DFT results

crystal  symmetry  system  theory  result
tetragonal CTiV2  P4/nmm  double counting: fixed, bands: r2scan, kelvin: 600  r²SCAN+DMFT at 600 K with a fixed double counting, paramagnetic  paramagnetic DMFT band gap 0.0 eV; DMFT mass enhancement 1.23; Sommerfeld coefficient γ per formula unit from DMFT 10.4 mJ/(mol K²); largest long-lived local moment along one axis in paramagnetic DMFT 0.27 Bohr magnetons; maximum root-mean-square z component of the instantaneous local moment in DMFT 1.86 Bohr magnetons
C15H13F  Cc  H vacancy, site 4a at 0.3 0.29 0.17  r²SCAN+rVV10 with HSE06 band edges  (0/−) level relative to the valence band maximum 3.04 eV; (0/−) level's depth below the conduction band minimum 1.19 eV